Simulation summary

Within r²SCAN+rVV10, EuPSe3 [P21/c] is found to have a volume of the unit cell (20 atoms) of 515.2 Å³.
Within revPBE, double perovskite tricalcium tungstate is found to have a volume of the unit cell of 269.8 Å³ and a number of formula units Z of 2.
Within HISS, Mn4AuC2As [No. 187] (remark: doubtful) is found to have a volume of the unit cell of 110.3 Å³ and a number of atoms in the cell of 8.
Sr3MgO [Pm-3m] was studied in r2SCAN meta-GGA, where its volume of the unit cell (Z = 1) equals 149.3 Å³.
YBi2SbS6 [No. 8] was studied in vdW-DF-cx, where its volume of the unit cell equals 506.7 Å³ and its number of formula units Z equals 2.
Within MACE-MPA-0 (machine-learned potential), ordered AsSbSe1.5Te1.5 [No. 12] is found to have a volume of the unit cell of 611.4 Å³ and a number of atoms in the cell of 20.
Nb2InC [R3m] was studied in r2SCAN meta-GGA, where its volume of the unit cell (hexagonal axes, Z = 3) equals 189.1 Å³.
Within r2SCAN meta-GGA, tetra-auricupride (CuAu) is found to have a volume of the unit cell (Z = 1) of 29.06 Å³.
Within MACE-MPA-0 (machine-learned potential), L21 ZrCu2Al is found to have a volume of the unit cell (16 atoms) of 243.4 Å³.
Within r²SCAN+D3(BJ), NbMoS2Se2 [No. 160] is found to have a volume of the unit cell (hexagonal axes, Z = 3) of 353.2 Å³.
Nb2TiWO8 [No. 8] was studied in r2SCAN meta-GGA, where its volume of the unit cell equals 311.2 Å³, its number of atoms in the cell equals 24 and its volume per atom equals 12.97 Å³.
Ca2Pb [Fm-3m] was studied in DFT-LDA, where its volume of the unit cell equals 407.2 Å³ and its number of formula units Z equals 4.
Within r²SCAN+rVV10, Sr3Bi2O [No. 63] is found to have a volume of the unit cell (24 atoms) of 732.7 Å³.
Within r2SCAN meta-GGA, NbCuAl [No. 107] is found to have a volume of the unit cell of 88.14 Å³ and a number of atoms in the cell of 6.
NbRu2In [No. 225] was studied in PET-OMat-S (machine-learned potential), where its volume of the unit cell (16 atoms) equals 260.8 Å³.
Within AM05, Cs4Sn4Br5Cl7 [Pm] is found to have a volume of the unit cell (20 atoms) of 713.1 Å³ and a volume per atom of 35.66 Å³.
AgMgBO3 [No. 194] was studied in r²SCAN+rVV10, where its volume of the unit cell equals 124.3 Å³ and its number of atoms in the cell equals 12.
Within PBE+D3(BJ), CdTeMoO6 [No. 113] is found to have a volume of the unit cell (Z = 2) of 254.7 Å³ and a volume per atom of 14.15 Å³.
Within DFT-LDA, Al3PSb2 [Imm2] is found to have a volume of the unit cell (Z = 2) of 303.5 Å³.
In2Al4N3As3 [No. 8] was studied in DFT (PBEsol), where its volume of the unit cell equals 417.7 Å³, its number of atoms in the cell equals 24 and its volume per atom equals 17.40 Å³.
RbBa2O6At [R-3] was studied in HISS+SOC, where its volume of the unit cell (hexagonal axes, Z = 3) equals 546.6 Å³.
Within r2SCAN meta-GGA, LiScSe2 [No. 123] is found to have a volume of the unit cell (Z = 1) of 80.28 Å³.
Within DFT (PBEsol), CuSn4 [No. 68] is found to have a volume of the unit cell of 466.8 Å³ and a number of atoms in the cell of 20.
MoPt4 [I4/mmm] was studied in EAM (force field), where its volume of the unit cell equals 152.2 Å³ and its number of atoms in the cell equals 10.